{"compound": "Al2As3BiGa2", "space_group": "Pm, #6", "method": "PET-OMat-S (machine-learned potential)", "unit cell volume (8 atoms) [Å³]": 208.4, "volume per atom [Å³]": 26.05}
{"compound": "cesium hafnium titanium nitride CsHf3TiN5", "space_group": "P2_1/m, #11", "method": "r2SCAN", "unit cell volume [Å³]": 266.8, "number of atoms in the cell": 20}
{"compound": "FeCu intermetallic", "space_group": "P4/mmm, #123", "method": "EAM (force field)", "unit cell volume (Z = 1) [Å³]": 23.98, "volume per atom [Å³]": 11.99}
{"compound": "Nb2Ti3Mo4 intermetallic", "space_group": "P-3m1, #164", "method": "PBEsol", "unit cell volume (9 atoms) [Å³]": 143.2}
{"compound": "ZrAl6 intermetallic", "space_group": "Fm-3m, #225", "method": "OFR2", "unit cell volume [Å³]": 515.4, "number of atoms in the cell": 28}
{"compound": "indium gallium nitride InGa2N3", "space_group": "Cmc2_1, #36", "method": "r2SCAN+rVV10", "unit cell volume [Å³]": 300.5, "number of atoms in the cell": 24}
{"compound": "barium scandium bismuth oxide Ba7ScBi2O2", "space_group": "I4/mmm, #139", "method": "PBEsol", "unit cell volume [Å³]": 857.0, "number of atoms in the cell": 24}
{"compound": "V2Cr3 intermetallic", "space_group": "I4/mmm, #139", "method": "r2SCAN", "unit cell volume (10 atoms) [Å³]": 119.4}
{"compound": "lanthanum nickel germanide La3Ni3Ge", "space_group": "C2/m, #12", "method": "r2SCAN", "unit cell volume (Z = 4) [Å³]": 611.8, "volume per atom [Å³]": 21.85}
{"compound": "CoGeO3", "space_group": "R32, #155", "method": "r2SCAN+rVV10", "unit cell volume (hexagonal axes, Z = 6) [Å³]": 289.9}
{"compound": "Li2GeS3", "space_group": "Cc", "method": "r2SCANh", "unit cell volume (24 atoms) [Å³]": 483.1}
{"compound": "Ca2ZnF6", "space_group": "Immm", "method": "SevenNet-0 (machine-learned potential)", "unit cell volume (18 atoms) [Å³]": 232.1}